| Compound | Symmetry | Case | Method | Remark | Result |
|---|---|---|---|---|---|
| monoclinic Mn2Ca2C2N | C2/m, No. 12 | - | DFT-r2SCAN | - | plasma frequency 2.40 eV; v_F,rms 4.78 ×10⁵ m/s; ρ_0λ product 43.3 ×10⁻¹⁶ Ω m²; min. plasma freq. 0.39 eV; maximum plasma energy ħω_p 4.06 eV; figure of merit ρλ along the optimal transport axis 15.8 ×10⁻¹⁶ Ω m² |
| CoAu5 | Cmmm | - | BLYP | not the ground state | density of states within about 0.2 eV of the Fermi energy 0.537 states/eV per atom; spin polarisation near the Fermi level -49.03 %; largest on-site spin moment 1.794 μ_B |
| monoclinic Al5Ga3O12 | Cm, No. 8 | temperature: 300 | DFT-r2SCAN | - | lattice thermal conductivity along the most conductive direction at room temperature (BTE, r2SCAN) 25.77 W m-1 K-1; lattice contribution to the thermal conductivity at room temperature (directional average, single isotope per element, r2SCAN + BTE) 18.30 W m-1 K-1; 4ph scattering rate Γ_4ph normalised by the total rate for heat-carrying modes at room temperature (BTE with r2SCAN force constants) 3.7 %; thermal-conductivity-weighted median phonon mean free path at room temperature from r2SCAN BTE calculations 88.3 nm; κ_ph,a (300 K, r2SCAN BTE) 12.89 W m-1 K-1; lattice thermal conductivity along the b axis at room temperature (BTE, r2SCAN) 25.77 W m-1 K-1 |
| tetragonal Cu3LaSr2O6 | P4/mmm, No. 123 | - | DFT-r2SCAN | - | rigidity modulus 44.0 GPa; Young's modulus of elasticity 117 GPa; Poisson's ratio σ 0.33; mass per unit volume 5.80 g/cm3; bulk modulus 114 GPa; universal anisotropic index 2.1 |
| tetragonal Ga2AlGe | P4/mmm, No. 123 | - | DFT-r2SCAN | - | lowest ω_opt(Γ) (< 0 if imaginary) -61.11 cm^-1 |
| L21 AlNi2Sc | - | - | DFT-r2SCAN | - | mean force-constant self-term for Sc 172 N/m; mean force-constant self-term for Ni 82 N/m; mean force-constant self-term for Al 122 N/m |
| double perovskite Ba2NiMoO6 | Fm-3m | - | PBEsol+U | - | static k value 22.6 |
| TiMoF8 | Cmmm | - | r2SCAN+U+rVV10 | - | calculated minimum direct band gap 1.78 eV |
| cubic AgCo7 | Fm-3m, No. 225 | - | DFT-r2SCAN | - | net magnetization 1.65 μB per atom |
| orthorhombic HfBa3F10 | Cmcm, No. 63 | Ba_Hf defect | r2SCAN with HSE06 band edges | - | double acceptor level (−/2−) above E_v 2.12 eV; double acceptor level (−/2−) below E_c 6.83 eV |
| monoclinic CoNi2Br6 | C2/m, No. 12 | - | r2SCAN+U+rVV10 | - | net magnetization 0.00 μB per atom |
| monoclinic NiNa2KO2 | P21/c, No. 14 | - | DFT-r2SCAN | - | first-order pressure coefficient of the electronic gap -0.6 meV/GPa; calculated hydrostatic deformation potential of the gap (dE_g/dlnV) 0.02 eV; calculated dE_g^dir/d ln V 0.13 eV; logarithmic derivative of the magnetic moment with respect to volume 0.16; bulk modulus 40.0 GPa |